When Ca$_{4}$Ag$_{3}$Sn (space group R$\bar{3}$m) is calculated with r²SCAN, the calculated band gap including spin-orbit coupling is 0.00 eV. We ran r²SCAN on the (10$\bar{1}$0) face of hexagonal MoP (Mo-terminated, with P beneath) and found that its work function is 4.26 eV. When a lanthanum-site vacancy in La$_{2}$SnS$_{5}$ (space group Pbam) (in the growth regime where the defect forms most readily) is calculated with r2SCAN with HSE06 band edges, the defect formation energy at mid-gap is 1.43 eV. When antifluorite Na$_{2}$Po is calculated with r2SCAN+rVV10, the Pugh ratio (K/G) is 1.77, the v$_{l}$ is 2.84 km/s, the shear sound velocity is 1.61 km/s, the average sound speed v$_{avg}$ is 1.79 km/s, the Debye characteristic temperature is 165 K and the κ$_{min}$ is 0.32 W/m·K. When the (110) surface of TaNb4Mn5 (space group P4/mmm) (8.6 Å film) is calculated with HSE06 (remark: doubtful: it includes the strain energy of another functional's geometry), the surface energy σ is 1.53 J m-2. We ran r2SCAN+U shifted to the HSE06 gap on Li$_{4}$MnFe$_{3}$(BO$_{3}$)$_{4}$ (space group P1) and found that its refractive index n (λ → ∞) is 1.74, its electronic contribution to the dielectric constant is 3.03, its refractive index n (λ = 589 nm) is 1.77, its birefringence in the long-wavelength limit is 0.041, its 589 nm birefringence is 0.042 and its Abbe number V$_{d}$ is 42. We ran r²SCAN on MgPd2Al2 (space group P4/mbm) and found that its ρλ along the worst axis is 16.3 ×10⁻¹⁶ Ω m². When Sr$_{2}$ZrPdO$_{6}$ (space group P4/mmm) (ordered, space group P4/mmm, 33% unlike pairs) is calculated with PBEsol, the atomic volume is 13.3 A^3/atom. When Rh$_{2}$CoSn (space group I4/mmm) is calculated with r²SCAN, the ρλ along the worst axis is 26.4 ×10⁻¹⁶ Ω m² and the spin polarisation of the current is 73 %. When PdAuF6 (space group P21/c) is calculated with r2SCAN+rVV10, the calculated energy gap is 0.66 eV. When Ca$_{3}$MgS$_{4}$ (space group Cmmm) is calculated with LDA, the onset of the high-absorption region (α ≥ 10/μm) is 3.334 eV, the reflectivity at 589 nm is 20.00 %, the refractive index n (λ = 589 nm) is 2.618, the extinction coefficient k at 589 nm is 0.000, the refractive index n (λ = 193 nm) is 2.228 and the extinction coefficient k at 193 nm is 1.966. We ran PET-OMat-S (machine-learned potential) on ZnVO$_{3}$ (space group Cmcm) and found that its VRH shear modulus G is 27.48 GPa, its VRH-averaged elastic modulus E is 76.48 GPa, its polycrystalline Poisson's ratio ν (Hill average) is 0.392, its polycrystalline longitudinal elastic wave velocity v$_{l}$ is 6.428 km/s, its polycrystalline shear wave velocity is 2.714 km/s and its Debye temperature derived from elastic moduli is 373.6 K.